First-principles data

| compound | space group | theory | result |
|---|---|---|---|
| AlInCo4Mn2 | R-3m | MACE-MPA-0 (machine-learned potential) | unit cell volume (hexagonal axes, 24 atoms) 302.9 Å³ |
| Ni3La2Ge | R-3m | PBEsol | unit cell volume (hexagonal axes) 303.4 Å³; number of atoms in the cell 18 |
| GaCo4Sc4 | C2/m | r2SCAN | unit cell volume (18 atoms) 293.9 Å³ |
| InAsO4 (indium orthoarsenate) | P3_121 | PBEsol | unit cell volume (Z = 3) 271.2 Å³ |
| CaC2-type lutetium dicarbide | - | optB86b-vdW | unit cell volume (6 atoms) 75.60 Å³ |
| Sc2TeS2 | P-3m1 | HSE06+D3 | unit cell volume (Z = 1) 115.4 Å³; volume per atom 23.08 Å³ |
| Na3YBi2Se6 | C2/m | r²SCAN+rVV10 | unit cell volume 624.0 Å³; number of atoms in the cell 24; volume per atom 26.00 Å³ |
| AlGaO3 | Pm-3m | PBEsol | unit cell volume 48.00 Å³; number of atoms in the cell 5 |
| NaCaSiO4H | P2_1 | r2SCAN | unit cell volume (16 atoms) 185.4 Å³ |
| Ni7CoSi8 | P-1 | r2SCAN | unit cell volume (32 atoms) 379.2 Å³ |
| Cd2FeC6N6 | P-31m | r2SCAN | unit cell volume 217.9 Å³; number of formula units Z 1; volume per atom 14.53 Å³ |
| Ca2C3 | C2/m | r2SCAN | unit cell volume 145.3 Å³; number of formula units Z 2 |
| Co6V7 | R-3m | r2SCAN | unit cell volume (hexagonal axes) 457.5 Å³; number of formula units Z 3 |
| ZnCa3O4 | P4/mmm | r2SCAN | unit cell volume (Z = 1) 102.6 Å³; volume per atom 12.83 Å³ |
| La4SbAs3 | Pmmm | r²SCAN+rVV10 | unit cell volume 246.3 Å³; number of atoms in the cell 8 |
| Au5Pd5Mn2 | C2/m | r2SCAN | unit cell volume 382.6 Å³; number of atoms in the cell 24 |
| Ag (metallic silver) | Im-3m | r2SCAN | unit cell volume 35.03 Å³; number of atoms in the cell 2 |
| BiScSr2O6 | Fm-3m | SevenNet-0 (machine-learned potential) | unit cell volume 582.1 Å³; number of formula units Z 4 |
| Nb2MoAu | Fm-3m | PBEsol | unit cell volume (Z = 4) 270.6 Å³; volume per atom 16.91 Å³ |
| Rb2Pb2TeO6 | C2/m | r2SCAN | unit cell volume 428.3 Å³; number of formula units Z 2; volume per atom 19.47 Å³ |
| orthorhombic erbium ferrite | - | r2SCAN | unit cell volume (Z = 4) 219.6 Å³ |
| TaNb2Rh3 | P4/mmm | r²SCAN+rVV10 | unit cell volume (Z = 1) 92.96 Å³; volume per atom 15.49 Å³ |
| FeB (iron monoboride) | P-6m2 | HSE06 | unit cell volume 15.64 Å³; number of atoms in the cell 2; volume per atom 7.818 Å³ |
| HfCaN2 | P4/nmm | r2SCAN | unit cell volume (8 atoms) 125.3 Å³ |
| Pd3ZrSr2Sb4 | P-4m2 | r2SCAN | unit cell volume 246.0 Å³; number of atoms in the cell 10 |
| Heusler TiFe2Si | - | PET-OMat-S+D3(BJ) (machine-learned potential) | unit cell volume 177.9 Å³; number of formula units Z 4 |
| Ag3F2 | P6_3/mmc | r2SCAN | unit cell volume 145.1 Å³; number of formula units Z 2 |
| Mo2Ru3 | I4/mmm | r2SCAN | unit cell volume (10 atoms) 148.5 Å³ |
| RhTi9Sc8B36 | R-3m | PBEsol | unit cell volume (hexagonal axes, Z = 3) 1452 Å³; volume per atom 8.960 Å³ |
| stannite Cu2HgSnSe4 | I-42m | LDA | unit cell volume (16 atoms) 376.3 Å³; volume per atom 23.52 Å³ |
| Zn2HgCdS4 | Cm | Stillinger-Weber (force field) | unit cell volume 355.8 Å³; number of atoms in the cell 16 |
| In5GaAs2Bi4 | C2 | r2SCAN | unit cell volume (24 atoms) 810.0 Å³ |